Simulation summary

r2SCAN shifted to the HSE06 gap gives KTlAgF6 (C2) a refractive index extrapolated to infinite wavelength of 1.53, an optical dielectric constant of 2.33, a RI at 589 nm of 1.55, a birefringence Δn at long wavelengths of 0.130, a birefringence (λ = 589 nm) of 0.150 and a reciprocal dispersive power of 28.
r2SCAN shifted to the HSE06 gap gives Y2OSe2 (Ibam) a refractive index extrapolated to infinite wavelength of 2.52, an optical dielectric constant of 6.34, a RI at 589 nm of 2.69, a birefringence Δn at long wavelengths of 0.191, a birefringence (λ = 589 nm) of 0.269 and a direct absorption onset at α = 1 μm⁻¹ of 2.69 eV.
r2SCAN+rVV10 shifted to the HSE06 gap gives RbK3Na2Br6 (C2/m) a refractive index extrapolated to infinite wavelength of 1.63, an optical dielectric constant of 2.67, a RI at 589 nm of 1.66, a birefringence Δn at long wavelengths of 0.001, a birefringence (λ = 589 nm) of 0.002 and a reciprocal dispersive power of 37.
r2SCAN+U shifted to the HSE06 gap predicts that CoSn(BO3)2 (R-3) has a refractive index extrapolated to infinite wavelength of 1.83, an optical dielectric constant of 3.34, a RI at 589 nm of 1.85, a birefringence Δn at long wavelengths of 0.083, a birefringence (λ = 589 nm) of 0.088 and a reciprocal dispersive power of 50.
r2SCAN+U shifted to the HSE06 gap predicts that MgMn4O8 (Pc) has a refractive index extrapolated to infinite wavelength of 2.23, an optical dielectric constant of 4.97, a RI at 589 nm of 2.37, a birefringence Δn at long wavelengths of 0.120, a birefringence (λ = 589 nm) of 0.136 and a direct absorption onset at α = 1 μm⁻¹ of 2.56 eV.
r2SCAN shifted to the HSE06 gap predicts that YWN3 (P21/m) has a refractive index extrapolated to infinite wavelength of 2.55, an optical dielectric constant of 6.53, a RI at 589 nm of 2.74, a birefringence Δn at long wavelengths of 0.110, a birefringence (λ = 589 nm) of 0.190 and a direct absorption onset at α = 1 μm⁻¹ of 2.64 eV.
r2SCAN+U shifted to the HSE06 gap gives MgGe2VO6 (P21/c) a refractive index extrapolated to infinite wavelength of 1.86, an optical dielectric constant of 3.44, a RI at 589 nm of 1.88, a birefringence Δn at long wavelengths of 0.044, a birefringence (λ = 589 nm) of 0.040 and a direct absorption onset at α = 1 μm⁻¹ of 1.68 eV.
r2SCAN shifted to the HSE06 gap gives Ba7Bi(BO3)6 (R-3) a refractive index extrapolated to infinite wavelength of 1.92, an optical dielectric constant of 3.69, a RI at 589 nm of 1.76 and a birefringence Δn at long wavelengths of 0.035.
r2SCAN shifted to the HSE06 gap predicts that TiO2(B) (C2/m) has a refractive index extrapolated to infinite wavelength of 2.22, an optical dielectric constant of 4.94, a RI at 589 nm of 2.30, a birefringence Δn at long wavelengths of 0.079, a birefringence (λ = 589 nm) of 0.089 and a reciprocal dispersive power of 21. In the lab, TiO2 (phase not stated) shows a refractive index of 2.58. In the lab, TiO2 (rutile, P42/mnm) shows an electronic permittivity of 7 (single crystal, direction not clearly stated) and a size of the birefringence of 0.28 (at 589 nm).
r2SCAN+rVV10 shifted to the HSE06 gap predicts that TcBr4 (P2/c) has a refractive index extrapolated to infinite wavelength of 2.41, an optical dielectric constant of 5.79, a RI at 589 nm of 2.75, a birefringence Δn at long wavelengths of 0.112, a birefringence (λ = 589 nm) of 0.168 and a direct absorption onset at α = 1 μm⁻¹ of 2.27 eV.
r2SCAN shifted to the HSE06 gap predicts that Rb3Pa2UN6 (C2/m) has a refractive index extrapolated to infinite wavelength of 2.29, an optical dielectric constant of 5.24, a RI at 589 nm of 2.38, a birefringence Δn at long wavelengths of 0.306, a birefringence (λ = 589 nm) of 0.347 and a reciprocal dispersive power of 17.
r2SCAN shifted to the HSE06 gap predicts that SrSiO3 (P212121) has a refractive index extrapolated to infinite wavelength of 1.64, an optical dielectric constant of 2.69, a RI at 589 nm of 1.65, a birefringence Δn at long wavelengths of 0.014, a birefringence (λ = 589 nm) of 0.014 and a reciprocal dispersive power of 68. When SrSiO3 (monoclinic) is measured, the refractive index is 1.637 (at 589 nm, larger of two listed indices).